r2SCAN+rVV10 predicts that LaScO3(100) (Pnma) on top of Bi2MoO6(100) (Pca2_1) has a separation work of 1.62 J m⁻², a minimum atom–atom distance between film and substrate of 2.02 Å and an interfacial dipole of -0.89 eV.
r2SCAN with spin–orbit coupling gives C14H10N4O6Zn in P-1 a SOC-induced valence-band spin splitting of 0.00 meV, a coefficient α of the SOC-induced valence-band spin splitting of 0.00 eV Å, a magnitude of the conduction-band spin splitting of 0.00 meV and a spin-splitting parameter α of the conduction band of 0.00 eV Å.
DFT-r2SCAN predicts that BaCu6Te6S in P2 has an elastic stiffness C44 of 28.9 GPa, an elastic stiffness C55 of 33.6 GPa, an elastic stiffness C66 of 29.4 GPa, an elastic stiffness C15 of 1.0 GPa, an elastic stiffness C25 of -1.0 GPa and an elastic stiffness C35 of 2.8 GPa.
DFT-PBEsol gives Mn4Co3Ni in I4/mmm a lowest ω_opt(Γ) (< 0 if imaginary) of 197.3 1/cm.